r2SCAN+U gives PbCo(PO4)2 in C2/m a net moment per formula unit of 0.00 μB.
r2SCAN+rVV10 gives spinel ZnFeCrO4 in Imma (remark: the magnetic order is undecided) a total spin moment of 2.00 μB/formula unit.